Simulation summary

rubidium tetrafluorozincate (Rb2ZnF4) in I4/mmm, no. 139, on the lattice of Rb2CdF4 by r2SCAN (remark: doubtful: two programs disagree under PBEsol) -> minimum optical phonon frequency ω_min at the Γ point (imaginary modes negative) 57.69 1/cm
Mg2Pt2H in Cmce, (221) surface by PBEsol -> specific surface energy 1.21 J/m²
Sr2P2S6 in P2_1/c, no. 14, V(S) center, site 4e at 0.36 0.5 0.26 by r2SCAN with HSE06 band edges (remark: further charges may be stable) -> number of unpaired electrons in the +2 charge state 0.00, number of unpaired electrons in the +1 charge state 1, number of unpaired electrons in the 0 charge state 0.00
CrTiMoO6 in P42nm by r2SCAN+U and HSE06 -> electronic part of the relative permittivity (εel) 6.59, ε_ion 47.9, refractive index n 2.57, birefringence Δn 0.129, R (below Eg) 0.193, electronic polarizability 14.7 Å³ per formula unit